1. Pd3PtNi4Sn8 (I4mm): vdW-DF2 conventional cell volume (32 atoms) 686.5 Å³, volume per atom 21.45 Å³
2. CuAgAl2S3Te (Cm): PET-OMat-S (machine-learned potential) volume of the unit cell 352.3 Å³, number of atoms in the cell 16, volume per atom 22.02 Å³
3. ScBiAl2O6 (R3): PET-MAD-S 1.6+D3(BJ) (machine-learned potential) volume of the unit cell (hexagonal axes) 307.4 Å³, number of formula units Z 3, volume per atom 10.25 Å³
4. L12 LaPd3: PBEsol conventional cell volume 71.50 Å³, number of formula units Z 1, volume per atom 17.88 Å³
5. YFeScCrN4 (Cmc2_1): r²SCAN unit-cell volume 358.7 Å³, number of atoms in the cell 32, volume per atom 11.21 Å³
6. MgIn7Si4F24 (P-43m): PBE0 volume of the unit cell (36 atoms) 630.4 Å³
7. KPrS2 (R-3m): PBEsol unit cell volume (hexagonal axes) 320.1 Å³, number of atoms in the cell 12
8. hexagonal lanthana (P-3m1): MACE-MPA-0 (machine-learned potential) conventional cell volume (5 atoms) 82.57 Å³
9. Au2HfAl (Fm-3m): r²SCAN unit-cell volume 282.7 Å³, number of formula units Z 4
10. NiPtSb2 (P-3m1): HSE06 volume of the conventional unit cell 74.75 Å³, number of formula units Z 1
11. FeMoCl6 (Cc): r2SCAN+U+rVV10 unit-cell volume (32 atoms) 762.2 Å³
12. InGaO3 (R32): LDA cell volume (hexagonal axes, Z = 6) 328.4 Å³
13. K2SeCl4 (I4/mmm): r2SCAN+rVV10 unit cell volume (Z = 2) 401.9 Å³
14. Ta2RuCN2 (Pm): PET-OMAD-S (machine-learned potential) volume of the unit cell (6 atoms) 67.41 Å³
15. gold dioxide (AuO2) (P4_2/mnm): r²SCAN volume of the conventional unit cell 70.86 Å³, number of atoms in the cell 6
16. Ta5Mo4 (I4/mmm): PET-OMat-S (machine-learned potential) volume of the conventional unit cell (Z = 2) 306.5 Å³